Simulation summary

We ran r2SCAN on monoclinic CaAcBC₂ in P2₁/m, #11 and found that its volume is 17.7 Å³/atom.
When trigonal SrIn₂AsP in P3̄m1, #164 is calculated with r²SCAN+rVV10, the density is 5.19 g/cm³, the energy above competing phases is 4 meV/atom and the cohesive energy is 3.55 eV/atom.
We ran PBEsol on LiMg2Ag3 in P-3m1 and found that its formation energy is -0.23 eV/atom.
We ran r²SCAN+rVV10 on Ba2GeBr in Pnma and found that its magnetic moment is 0.17 μB/atom.